Simulation summary

DFT (PBEsol) gives Ba<sub>2</sub>WAgO<sub>6</sub> [C2/m, No. 12] a cell volume (Z = 2) of 287.3 Å³.

DFT (r2SCAN) predicts that ferberite (ferrous tungstate) [P2/c, No. 13] has a cell volume (12 atoms) of 131.8 Å³ and a volume per atom of 10.98 Å³.

r2SCAN+rVV10 gives Cd<sub>2</sub>TeSe [P-4m2, No. 115] a cell volume (4 atoms) of 125.6 Å³.

rev-vdW-DF2 gives CaAgTeI [C2/m, No. 12] a cell volume (16 atoms) of 515.2 Å³.

DFT (r2SCAN) predicts that In2Ga9Sn [P4/mmm] has a cell volume of 243.2 Å³ and a number of atoms in the cell of 12.

r2SCAN+D3(BJ) predicts that ScSiTe<sub>3</sub> [R-3, No. 148] has a cell volume (hexagonal axes, 30 atoms) of 913.8 Å³ and a volume per atom of 30.46 Å³.

MACE-MPA-0 (machine-learned potential) predicts that K<sub>3</sub>Ta<sub>2</sub>NbS<sub>9</sub> [P4/mmm, No. 123] has a cell volume (Z = 1) of 348.3 Å³.

PET-OMAD-S (machine-learned potential) predicts that GaAlSb<sub>2</sub> [R-3m, No. 166] has a cell volume (hexagonal axes) of 277.9 Å³ and a number of formula units Z of 3.

r2SCAN+rVV10 gives SrBi<sub>2</sub>O<sub>2</sub>F<sub>4</sub> [I4/mmm, No. 139] a cell volume of 275.2 Å³ and a number of atoms in the cell of 18.

r2SCAN+D4 gives Cs<sub>2</sub>Zn<sub>2</sub>STe<sub>2</sub> [C2/m, No. 12] a cell volume (14 atoms) of 471.5 Å³.

r2SCAN+rVV10 predicts that Pb<sub>2</sub>TiO<sub>6</sub> [Pbcn, No. 60] has a cell volume of 441.7 Å³, a number of atoms in the cell of 36 and a volume per atom of 12.27 Å³.

PET-MAD-S 1.6 (machine-learned potential) gives CuAl<sub>2</sub>AsSe<sub>2</sub> [I-4m2, No. 119] a cell volume of 264.6 Å³ and a number of formula units Z of 2.

r2SCAN+rVV10 predicts that MgZn<sub>3</sub>TeS<sub>3</sub> [Cm, No. 8] has a cell volume of 354.6 Å³ and a number of formula units Z of 2.

DFT (PBEsol) gives Mg3Zn2In [P4/mmm] a cell volume (6 atoms) of 114.3 Å³.

DFT (r2SCAN) predicts that MnIr<sub>2</sub> [Cm, No. 8] has a cell volume of 168.1 Å³ and a number of formula units Z of 4.

r2SCAN+rVV10 gives FeInUSe<sub>3</sub> [Cmcm, No. 63] a cell volume of 615.6 Å³, a number of formula units Z of 4 and a volume per atom of 25.65 Å³.

DFT (r2SCAN) predicts that NiPdCu<sub>8</sub>In<sub>2</sub> [Immm, No. 71] has a cell volume of 318.8 Å³ and a number of formula units Z of 2.

DFT (PBEsol) gives TaNbSb<sub>2</sub> [Pc, No. 7] a cell volume of 165.3 Å³, a number of formula units Z of 2 and a volume per atom of 20.67 Å³.

MS2 predicts that Hf2MoPd [Fm-3m] has a cell volume (Z = 4) of 279.0 Å³.

r2SCAN+U gives VB<sub>2</sub>O<sub>4</sub> [C2/c, No. 15] a cell volume of 224.6 Å³, a number of formula units Z of 4 and a volume per atom of 8.020 Å³.

DFT (PBEsol) predicts that β-molybdenum monoboride [Cmcm, No. 63] has a cell volume (8 atoms) of 81.28 Å³.

PET-OMat-S (machine-learned potential) gives Cs2InSbBr6 [Fm-3m] a cell volume of 1665 Å³ and a number of formula units Z of 4.

PET-OMAD-S+D3(BJ) (machine-learned potential) gives M-type lutetium orthotantalate [C2/c, No. 15] a cell volume (Z = 4) of 277.6 Å³.

DFT (PBE) predicts that antiperovskite Ba<sub>3</sub>SnO has a cell volume (5 atoms) of 165.5 Å³.

PET-OMat-S (machine-learned potential) gives WHfO4 [Cmmm] (remark: doubtful: it relaxed to a cell whose proportions differ from the given one's by over 8%) a cell volume of 150.8 Å³ and a number of formula units Z of 2.

DFT (r2SCAN) predicts that TiNb<sub>2</sub>TaC<sub>4</sub> [P2/m, No. 10] has a cell volume of 87.76 Å³ and a number of formula units Z of 1.

r2SCAN+rVV10 predicts that K<sub>3</sub>PuSb<sub>2</sub>Se<sub>6</sub> [C2/m, No. 12] has a cell volume (24 atoms) of 703.0 Å³ and a volume per atom of 29.29 Å³.

DFT (PBEsol) gives Mg<sub>2</sub>CdO<sub>3</sub> [Immm, No. 71] a cell volume of 145.6 Å³ and a number of formula units Z of 2.

DFT (PBE) predicts that CuSbS2 [C2/c] has a cell volume of 699.9 Å³ and a number of atoms in the cell of 32.

DFT (PBEsol) gives LiNaAl<sub>2</sub>S<sub>4</sub> [I-4, No. 82] a cell volume (16 atoms) of 338.0 Å³.

DFT-LDA predicts that Li2PCl5 [I4/m] has a cell volume (Z = 2) of 306.3 Å³.

MACE-MPA-0+D3(BJ) (machine-learned potential) gives Y3NbO7 [Cmmm] a cell volume of 300.5 Å³ and a number of formula units Z of 2.